{"formula": "CdSe", "sg": "P63mc", "xc": "HSE06", "net magnetic moment per formula unit [μB]": 0.00}
{"formula": "KAu2Cd3", "sg": "P6/mmm, hexagonal", "xc": "r²SCAN", "net moment [μB per formula unit]": 0.00}
{"formula": "dolomite CaMg(CO3)2", "sg": "R-3", "xc": "r²SCAN", "net moment [μB per formula unit]": 0.00}
{"formula": "BiGeS4", "sg": "C2/c, monoclinic", "xc": "r2SCAN+rVV10", "magnetic moment [μB per formula unit]": 0.00}
{"formula": "CuAg2Ni3O6", "sg": "C2/m, monoclinic", "xc": "EV93", "remark": "another spin order may be lower", "total spin moment per formula unit [μB]": 3.00}
{"formula": "NbPdSi", "sg": "Pnma, orthorhombic", "xc": "LDA", "magnetic moment [μB per formula unit]": 0.00}
{"formula": "B8 FeO", "sg": "P63/mmc", "xc": "GGA-PBEsol", "magnetic moment [μB/formula unit]": 0.00}
{"formula": "NaMn4O8", "sg": "P2, monoclinic", "xc": "r2SCAN+U", "remark": "the magnetic order is undecided", "total spin moment [μB/formula unit]": 0.00}
{"formula": "Sr3Bi8ZnO24", "sg": "P-31m, trigonal", "xc": "r2SCAN+rVV10", "magnetic moment per formula unit [μB]": 0.00}
{"formula": "Cu3CrS4", "sg": "P-43m, cubic", "xc": "r²SCAN", "total magnetic moment [μB/formula unit]": 1.00}
{"formula": "RbBiMgPdO6", "sg": "P6322", "xc": "r2SCAN+rVV10", "total magnetic moment [μB/formula unit]": 0.00}
{"formula": "CaYPuO6", "sg": "P-31c, trigonal", "xc": "r2SCAN+U", "net magnetic moment [μB/formula unit]": 1.00}
{"formula": "BiSc2NpO8", "sg": "Cmmm, orthorhombic", "xc": "r²SCAN", "net moment per formula unit [μB]": 0.00}
{"formula": "Y3Fe2Co6Ni", "sg": "R-3m, rhombohedral", "xc": "WC", "magnetic moment per formula unit [μB]": 11.51}
{"formula": "SiO2", "sg": "Ia-3", "xc": "r2SCAN0", "total magnetic moment [μB/formula unit]": 0.00}
{"formula": "Y2FeSnO7", "sg": "Imma, orthorhombic", "xc": "r2SCAN+U", "magnetic moment [μB/formula unit]": 4.00}
{"formula": "Sc4RuPd", "sg": "P4/mmm", "xc": "r²SCAN", "total magnetic moment [μB per formula unit]": 0.00}
{"formula": "P4TeS4", "sg": "P-1, triclinic", "xc": "r2SCAN+D4", "total spin moment [μB/formula unit]": 0.00}
{"formula": "Hf6Ta3Sn4C6", "sg": "P-3m1, trigonal", "xc": "r²SCAN", "total magnetic moment [μB per formula unit]": 0.00}
{"formula": "cubic MnV2O4", "xc": "r2SCANh", "magnetic moment per formula unit [μB]": 3.00}
{"formula": "GdIrSb", "sg": "Pnma, orthorhombic", "xc": "r²SCAN", "net magnetic moment [μB per formula unit]": 0.00}
{"formula": "Lu2SnC MAX phase", "xc": "r2SCAN+rVV10", "total magnetic moment per formula unit [μB]": 0.00}
{"formula": "AcMnO3", "sg": "Pm-3m, cubic", "xc": "r²SCAN", "net magnetic moment [μB/formula unit]": 4.0}
{"formula": "FeCN2", "sg": "Cmcm", "xc": "GGA-PBEsol", "magnetic moment [μB per formula unit]": 0.00}